Calculated properties

Compound & Symmetry & System & Method & Result \\
\hline
trigonal F$_{6}$SnSrV & P-31c & - & r2SCAN + SOC & magnetocrystalline anisotropy constant 0.010 MJ/m³; μ₀M_spin 0.24 T \\
PrV2O6(IO3) & Pbcm & at 300 K & DFT (r2SCAN) & Λ$_{median}$ of heat-carrying phonons 7.8 nm; median heat-carrier speed 2.2 km/s; median relaxation time of heat-carrying phonons 3.7 ps \\
Pm-3m TmAu(110) on P63/mcm Sc5Ge3(10-10) & - & - & r2SCAN+rVV10 & work of separation W$_{sep}$ 2.16 J m-2; d$_{min}$ (film–substrate) 2.61 Å; ΔΦ (TmAu relative to Sc$_{5}$Ge$_{3}$) -0.975 eV \\
monoclinic CdHgSe$_{2}$Sn$_{2}$ & Pm & - & HSEsol & volume 26 A^3/atom \\
W2Mo2Ir3Pt & Cmm2 & - & PET-OMat-S (machine-learned potential) & bulk elastic modulus 301 GPa \\
cubic GaAs (100)/tetragonal CdSnP$_{2}$ (100) interface, fit 3 & - & - & r2SCAN+rVV10 & closest approach of atoms across the junction 2.34 Å \\
tetragonal Pb$_{4}$S$_{5}$Sn(112) surface & I4/mmm & - & DFT (r2SCAN) & surface ionization potential 4.5 eV \\
ZrAgInAl & Pmmm & - & DFT (r2SCAN) & stiffness matrix element C$_{44}$ 64.5 GPa; stiffness matrix element C$_{55}$ 66.2 GPa; stiffness matrix element C$_{66}$ 69.5 GPa \\